First-principles data

triclinic AlBi3Ga3InSb2 (P1)
functional: r2SCAN meta-GGA
volume of the unit cell (Z = 1): 319.5 Å³